Computed values

We ran r²SCAN on LaY2Mg in P4/mmm, no. 123 and found that its energy above hull (E_hull) is 19 meV per atom, its cohesion energy is 3.51 eV/atom, its electronic density of states at the Fermi level N(E_F) is 0.82 per eV per atom, its γ_band is 7.72 mJ/(mol K²) and its calculated density is 4.43 g/cm^3.
When Sr3Pt7Sn2 in R-3m, no. 166 is calculated with r²SCAN, the energy above hull (E_hull) is 73 meV per atom, the cohesion energy is 5.10 eV/atom, the electronic density of states at the Fermi level N(E_F) is 0.34 per eV per atom, the γ_band is 9.6 mJ/(mol K²), the calculated density is 12.54 g/cm^3 and the formation energy E_f calculated with spin–orbit coupling (SOC) is -0.763 eV/atom.
We ran r²SCAN on Ba8Al3 in P-1, no. 2 and found that its energy above hull (E_hull) is 31 meV per atom, its cohesion energy is 2.57 eV/atom, its electronic density of states at the Fermi level N(E_F) is 0.41 per eV per atom, its γ_band is 10.7 mJ/(mol K²) and its calculated density is 3.99 g/cm^3.
When BaHfIr in P4/nmm, no. 129 is calculated with r²SCAN, the energy above hull (E_hull) is 99 meV per atom, the cohesion energy is 5.78 eV/atom, the electronic density of states at the Fermi level N(E_F) is 0.76 per eV per atom, the γ_band is 5.37 mJ/(mol K²), the calculated density is 8.67 g/cm^3 and the formation energy E_f calculated with spin–orbit coupling (SOC) is -0.597 eV/atom.
When Rb3CeAc2S6 in C2/m, no. 12 is calculated with r²SCAN+rVV10, the C_V at 50 K is 116 J/(mol K), the C_V at 100 K is 211 J/(mol K), the C_V at 200 K is 271 J/(mol K), the C_V at 298 K is 286 J/(mol K), the C_V at 600 K is 296 J/(mol K) and the C_V at 1000 K is 298 J/(mol K).
When L12 TiNi3 in Pm-3m is calculated with r²SCAN, harmonic, at constant volume, the lattice specific heat at 298 K in the harmonic approximation (r2SCAN) is 91.2 J/(mol K). In the lab, TiNi3 (P63/mmc) shows a heat capacity of 93.5 J/(mol K) (298 K).
We ran r²SCAN on Sc4GaSnO in Cmcm, no. 63 and found that its energy above hull (E_hull) is 65 meV per atom, its cohesion energy is 4.95 eV/atom, its electronic density of states at the Fermi level N(E_F) is 0.53 per eV per atom, its γ_band is 8.68 mJ/(mol K²), its calculated density is 4.69 g/cm^3 and its formation energy E_f calculated with spin–orbit coupling (SOC) is -1.375 eV/atom.
When MnCu in P4/nmm, no. 129 is calculated with r²SCAN, quasi-harmonic to first order, at constant pressure, with the electrons' part, if any, the r2SCAN-calculated heat capacity Cp at 300 K is 48.4 J/(mol K).
We ran r²SCAN+U on CoSeO4·H2O in C2/c, no. 15 and found that its vib. entropy (50 K) is 10.8 J/(mol K), its vib. entropy (100 K) is 38.7 J/(mol K), its vib. entropy (200 K) is 98.1 J/(mol K), its vib. entropy (298 K) is 147.6 J/(mol K), its vib. entropy (600 K) is 261.0 J/(mol K) and its vib. entropy (1000 K) is 358.2 J/(mol K).
When Au4Co3 in I4/mmm, no. 139 is calculated with PBEsol+DMFT, the γ_el is 160.30 mJ/(mol K²).
We ran PBEsol+DMFT on ScHfCoZn in P4mm, no. 99 and found that its γ_el is 10.188 mJ/(mol K²).
We ran r²SCAN on Ba2Au4Ge3Sb in P-4m2, no. 115 and found that its energy above hull (E_hull) is 70 meV per atom, its cohesion energy is 3.74 eV/atom, its electronic density of states at the Fermi level N(E_F) is 0.46 per eV per atom, its γ_band is 10.7 mJ/(mol K²), its calculated density is 9.78 g/cm^3 and its formation energy E_f calculated with spin–orbit coupling (SOC) is -0.556 eV/atom.
We ran r²SCAN on La3InGa2 in P4/mmm, no. 123 and found that its energy above hull (E_hull) is 56 meV per atom, its cohesion energy is 3.94 eV/atom, its electronic density of states at the Fermi level N(E_F) is 0.44 per eV per atom, its γ_band is 6.24 mJ/(mol K²) and its calculated density is 6.59 g/cm^3.
We ran PBEsol on β1-Cu3Al in Fm-3m, no. 225 and found that its lowest zone-center optical phonon frequency (negative if imaginary) is 161.2 cm-1, its average linear CTE at 300 K is 16.57 10⁻⁶/K, its Gruneisen gamma at 300 K is 2.377, its C_p at 300 K is 96.64 J/(mol K) and its absolute entropy at 298.15 K is 131.80 J/(mol K). As measured, Cu3Al (phase not stated) has a heat capacity of 96.4 J/(mol K) (298 K).
We ran PBEsol on Pd3Hf in Pm-3m, no. 221 and found that its average linear CTE at 300 K is 9.229 10⁻⁶/K, its Gruneisen gamma at 300 K is 2.209, its C_p at 300 K is 97.88 J/(mol K) and its absolute entropy at 298.15 K is 143.04 J/(mol K).
When WCrP2 in Imm2, no. 44 is calculated with r²SCAN, the energy above hull (E_hull) is 91 meV per atom, the cohesion energy is 4.98 eV/atom, the electronic density of states at the Fermi level N(E_F) is 0.30 per eV per atom, the γ_band is 2.80 mJ/(mol K²), the calculated density is 8.95 g/cm^3 and the formation energy E_f calculated with spin–orbit coupling (SOC) is -0.408 eV/atom.